Calculations on Ba8Pd3As (R-3m) with r²SCAN+rVV10 yield a field gradient Vzz (As) of 2.70 ×10²¹ V/m², a field gradient's asymmetry (As) of 0.00, a quadrupole coupling size (As) of 20.3 MHz and a highest NQR line (As) of 10.2 MHz.
With r2SCAN meta-GGA, we obtain for CuBS$_{2}$ (I$\bar{4}$2d) (remark: signs depend on the cell's orientation) a second-harmonic coefficient (d14) of 7.37 pm/V.
With r²SCAN with HSE06 band edges, we obtain for interstitial H in KTaS5 (P21/c) a transition level above valence band (+1/-1) of 1.09 eV and a transition level below conduction band (+1/-1) of 1.33 eV.
Calculations on C$_{9}$H$_{12}$O$_{3}$S (P2$_{1}$) with r²SCAN+rVV10 yield a hole mass (along b) of 5.4 m_e and a hole mass (along c) of 43 m_e.
Calculations on Ti$_{4}$MoMn$_{5}$ (P4/mmm) with r2SCAN meta-GGA yield a shear modulus of 83.7 GPa, a Young's modulus of 212 GPa, a Poisson ratio of 0.27, a density of 6.99 g/cm³, a hydrostatic bulk modulus of 151 GPa and a universal anisotropy index of 0.38.
Calculations on Co$_{6}$CuGa$_{5}$ (Immm) with r2SCAN meta-GGA yield an electrons per atom (filled shells, Ga 4p) of 2.4 and a band centre from the Fermi level (filled shells, Ga 4p) of -4.40 eV.
With r2SCAN meta-GGA, we obtain for the WAl$_{12}$ (211) surface (Im$\bar{3}$) (outermost layer a half layer of Al, subsurface Al) a work function of 4.23 eV.
With HSE06 with spin–orbit coupling, we obtain for chalcopyrite BeGeP$_{2}$ a undoped conductivity over relaxation time (900 K) of 0.00046 ×10¹⁸ per Ω m s.
With r2SCAN meta-GGA, we obtain for the CuPdOSe (211) surface (P4/nmm) (outermost layer 2 Se, subsurface PdO) a work function of 4.95 eV.
With r2SCAN meta-GGA, we obtain for YAuAl4Si2 (R-3m) a field gradient Vzz (Y) of 0.61 ×10²¹ V/m², a field gradient's asymmetry (Y) of 0.00, a field gradient Vzz (Si) of -1.25 ×10²¹ V/m² and a field gradient's asymmetry (Si) of 0.00.
With r2SCAN meta-GGA, we obtain for Bi$_{14}$WO$_{24}$ (P1) a mean longitudinal polar phonon of 43 meV.
With r2SCAN meta-GGA, we obtain for Zn2Sn3O8 (C2/m) (at 600 K) a lattice thermal conductivity within one 100 nm grain (a) of 3.0 W/(m K), a lattice thermal conductivity within one 100 nm grain (b) of 5.9 W/(m K) and a lattice thermal conductivity within one 100 nm grain (c) of 6.3 W/(m K).
Calculations on HfCuSiAs (P4/nmm) with r2SCAN meta-GGA yield a computed band gap of 0.00 eV.
With r²SCAN+rVV10, we obtain for GdSbTe$_{3}$ (R3m) a distance to the next valence band of its spin of 0.35 eV.
Calculations on BaIn$_{2}$As$_{2}$ (R$\bar{3}$m) with r²SCAN+rVV10 yield a band centre from the Fermi level (filled shells, As 4s) of -11.00 eV, an electrons per atom (filled shells, As 4p) of 4.1 and a band centre from the Fermi level (filled shells, As 4p) of -2.91 eV.
Calculations on Ca$_{2}$RuRhGe$_{2}$ (P$\bar{4}$m2) with r2SCAN meta-GGA yield an electrons per atom (filled shells, Ru 4d) of 7.6, a band centre from the Fermi level (filled shells, Ru 4d) of -2.41 eV, an electrons per atom (filled shells, Rh 4d) of 8.5, a band centre from the Fermi level (filled shells, Rh 4d) of -2.95 eV, an electrons per atom (filled shells, Ge 4s) of 1.5 and a band centre from the Fermi level (filled shells, Ge 4s) of -9.19 eV.
With r²SCAN+rVV10, we obtain for C$_{11}$H$_{19}$NO$_{4}$ (P1) a mean electron mass of 5.10 m_e.
Calculations on Ge$_\text{Si}$–Mg$_\text{Si}$ in β-Si$_{3}$N$_{4}$ with HSE06 hybrid DFT (remark: Ge_Si–Mg_Si(-4) has rearranged away from the named sites; some electrons of Ge_Si–Mg_Si(-4) may be the host's own; Ge_Si–Mg_Si(-4) may not be converged; shallow levels aren't counted) yield a lowest stable charge of -4 e.
Calculations on CoNiB (Fdd2) with r2SCAN meta-GGA yield a volume of 9.2 Å³/atom.
Calculations on Ba$_{3}$SrYb$_{2}$Re$_{2}$O$_{12}$ (Cm) with r2SCAN meta-GGA yield a sizes of spin moments (with spin-orbit coupling, Yb) of 0.57 μB, a sizes of spin moments (with spin-orbit coupling, Re) of 0.74 μB and a net spin moment (with spin-orbit coupling) of 2.08 μB per formula unit.
Calculations on ordered Cu$_{2}$ZrSe$_{1.5}$S$_{1.5}$ (Cm) ((001) plane strained biaxially by -3%) with r2SCAN meta-GGA yield a longest distance from S to its first shell of neighbours of 2.798 Å and a strain normal to the (001) plane of 2.618 %.
With LAK, we obtain for MgPd2In (Fm-3m) an energy of formation of -0.62 eV/atom.
With r2SCAN meta-GGA, we obtain for Y2CSb (P63/mmc) a colour CIELAB (L*) of 76, a colour CIELAB (a*) of -4, a colour CIELAB (b*) of 4 and a colour CIELAB (C*) of 6.
With r2SCAN meta-GGA, we obtain for Y$_{5}$CoRh$_{4}$ (P4/mmm) a site moments (Co) of 1.48 μB.
When Ba(OH)2(H2O) (phase not stated) is measured, the density is 3.743 g/cm³ (powder, relative density). Calculations on Ba(OH)$_{2}$·H$_{2}$O (Pmc2$_{1}$) with r²SCAN+rVV10 yield an energy above hull of 2 meV/atom, a cohesive energy of 4.17 eV/atom and a density of 3.96 g/cm³.
Calculations on LiPt$_{2}$ (Fd$\bar{3}$m) with r2SCAN meta-GGA (remark: metallic, and in good metals electrons carry most of the heat) yield a bulk over shear modulus of 2.00, a longitudinal sound speed of 4.36 km/s, a transverse sound speed of 2.39 km/s, a mean sound speed of 2.66 km/s, a Debye temperature of 310 K and a minimum lattice thermal conductivity of 0.78 W/(m K).
Calculations on Ta4Mo2Fe7 (R-3m) with r2SCAN meta-GGA yield a shear modulus of 109 GPa and a Young's modulus of 275 GPa.
Calculations on B$_{2}$NP (Pmn2$_{1}$) with PET-OMat-S (machine-learned potential) (remark: without LO-TO splitting) yield a top optical phonon of 985 cm-1.
Calculations on Mo$_{4}$C$_{3}$Si (Pmm2) with HSE06 hybrid DFT yield a computed band gap of 0.00 eV.
Calculations on C$_{13}$H$_{9}$AlBCl$_{6}$N (P$\bar{1}$) with r²SCAN+rVV10 yield a volume of 13.8 Å³/atom.
Calculations on LuAl(BO$_{3}$)$_{2}$ (R$\bar{3}$) with r2SCAN meta-GGA yield an electron mass (in the ab plane) of 1.4 m_e and an electron mass (along c) of 1.6 m_e.
With r²SCAN+rVV10, we obtain for C$_{13}$H$_{16}$N$_{2}$O$_{4}$ (P$\bar{1}$) an energy above hull of 156 meV/atom, a cohesive energy of 4.85 eV/atom and a density of 1.44 g/cm³.